DFT results

With r2SCAN, we obtain for Sc15SnGe32 [Cm] a total spin moment per formula unit of 0.00 μB.
Calculations on BaMg(O2)2 [I41/amd] with r2SCAN yield a total spin moment per formula unit of 0.00 μB.
Calculations on Ti3In [Fm-3m] with v2-sregTM yield a total spin moment per formula unit of 2.03 μB.
With PBEsol, we obtain for L12-ordered Fe3Pt a total spin moment per formula unit of 8.09 μB.
Calculations on Sn2P2S6 [R-3] with r2SCAN+rVV10 yield a total spin moment per formula unit of 0.00 μB.
With r2SCAN, we obtain for Sc12Co5Sb [Immm] a total spin moment per formula unit of 0.20 μB.
With r2SCAN, we obtain for LiAsF6 [R-3m] a total spin moment per formula unit of 0.00 μB.
With r2SCAN, we obtain for MgCoRhSn [F-43m] a total spin moment per formula unit of 0.00 μB.
Calculations on AgS [Cmce] with HSEsol yield a total spin moment per formula unit of 0.00 μB.
Calculations on Cs2Al4O7 [C2/m] with r2SCAN yield a total spin moment per formula unit of 0.00 μB.
Calculations on BaMoN2 [P4/nmm] with r2SCAN yield a total spin moment per formula unit of 1.30 μB.
With r2SCAN+rVV10, we obtain for Cs2Pt [P63/mmc] a total spin moment per formula unit of 0.00 μB.
Calculations on Al2HfS5 [Cmc2_1] with r2SCAN+rVV10 yield a total spin moment per formula unit of 0.00 μB.
With r2SCAN, we obtain for ThCo2H6 [P6/mmm] a total spin moment per formula unit of 0.00 μB.
With r2SCAN+rVV10, we obtain for Ag4HgGe2S7 [Cc] a total spin moment per formula unit of 0.00 μB.
Calculations on CoBe3 [Pm-3m] with PBE yield a total spin moment per formula unit of 0.00 μB.